Simulation summary

compound  symmetry  functional  result
tetragonal Cs2Ca2AsBi  P4mm, no. 99  vdW-DF  unit cell volume (Z = 1) 257.2 Å³
orthorhombic Sr2OCl2  Cmmm, no. 65  PBE  cell volume (10 atoms) 246.9 Å³
tetragonal LiCa2PO  P4/mmm, no. 123  PBEsol+D3  unit cell volume 83.04 Å³; number of atoms in the cell 5; volume per atom 16.61 Å³
monoclinic CoIrNi6Ge4Si4  Pm, no. 6  PBE  unit-cell volume 211.7 Å³; number of formula units Z 1; volume per atom 13.23 Å³